monoclinic Nb3CoNi4Si4 [Pm]; PBEsol; unit cell volume (Z = 1) 152.1 Å³
monoclinic SnSi3O8 [C2/m]; SevenNet-0 (machine-learned potential); unit cell volume 217.7 Å³; number of formula units Z 2
tetragonal KLiSeO4 [I-4m2]; MACE-MPA-0 (machine-learned potential); unit cell volume 1022 Å³; number of atoms in the cell 42; volume per atom 24.33 Å³
tetragonal Tl2VCl4 [I4/mmm]; r2SCAN+U+rVV10; unit cell volume 378.3 Å³; number of atoms in the cell 14
tetragonal Zr6CB5 [P4/mmm]; SevenNet-l3i5 (machine-learned potential); unit cell volume (12 atoms) 174.1 Å³
rhombohedral Cd4Be3SeTe6 [R3m]; PBE; unit cell volume (hexagonal axes) 1234 Å³; number of formula units Z 3
orthorhombic dititanium nitride (Ti2N) [Pmmn]; PBEsol; unit cell volume 73.18 Å³; number of formula units Z 2; volume per atom 12.20 Å³
tetragonal lithium tetrachlorozincate (Li2ZnCl4) [I-42m]; r2SCAN+rVV10; unit cell volume (Z = 2) 312.3 Å³; volume per atom 22.31 Å³
Ge4Sb2BrI [Cm]; PBEsol; unit cell volume 422.8 Å³; number of atoms in the cell 16
monoclinic InHf2SbO8 [C2/m]; r2SCAN; unit cell volume 297.6 Å³; number of atoms in the cell 24
W2TiSnS8 [C2/m]; r2SCAN; unit cell volume (24 atoms) 500.0 Å³
CaYAg2Ga4 [Amm2]; PET-OMat-S (machine-learned potential); unit cell volume 322.7 Å³; number of atoms in the cell 16
trigonal Ta10NiGa7 [P-31m]; PBE; unit cell volume 296.1 Å³; number of formula units Z 1
tetragonal BaLuCuFeO5 [P4mm]; MACE-MPA-0 (machine-learned potential) (remark: not the ground state); unit cell volume (Z = 1) 121.3 Å³
hexagonal ScZn2 [P-62m]; SCAN+rVV10 (remark: doubtful: the cell isn't fully relaxed); unit cell volume (9 atoms) 149.5 Å³; volume per atom 16.61 Å³
orthorhombic Ba5Ga6O14 [Cmc21]; r2SCAN+rVV10; unit cell volume (Z = 4) 1598 Å³